First-principles data

When the Ca-Au-Zn-Ga compound Ca2Au3ZnGa4 (space group #115) is calculated with r2SCAN, the bare intraband plasma frequency ħω_p is 6.07 eV, the minimum unscreened plasma energy over polarizations is 5.46 eV, the lowest plasmon frequency is 11.89 eV, the plasmonic FOM (−Re ε/Im ε) at 633 nm is 0.40, the absorptance averaged over the solar spectrum in the opaque limit is 30 % and the fraction of daylight transmitted by a 10-nm-thick film is 27 %.
When Ag8AuF6 (silver gold fluoride) (space group #147) is calculated with r2SCAN, the bare intraband plasma frequency ħω_p is 2.75 eV, the minimum unscreened plasma energy over polarizations is 0.38 eV, the absorptance averaged over the solar spectrum in the opaque limit is 67 %, the fraction of daylight transmitted by a 10-nm-thick film is 66 %, the hyperbolic bandwidth is 0.99 eV and the interband ε_2 averaged over 800–2500 nm is 2.9.
When Co2BeGe (space group Fm-3m) is calculated with r2SCAN, the bare intraband plasma frequency ħω_p is 4.57 eV, the lowest plasmon frequency is 22.61 eV, the absorptance averaged over the solar spectrum in the opaque limit is 46 %, the fraction of daylight transmitted by a 10-nm-thick film is 27 % and the interband ε_2 averaged over 800–2500 nm is 23.
When the Ba-Ag-Bi compound BaAg6Bi2 (space group #123) is calculated with r2SCAN+rVV10, the bare intraband plasma frequency ħω_p is 4.54 eV, the minimum unscreened plasma energy over polarizations is 4.41 eV, the lowest plasmon frequency is 9.32 eV, the plasmonic FOM (−Re ε/Im ε) at 633 nm is 0.19 and the absorptance averaged over the solar spectrum in the opaque limit is 44 %.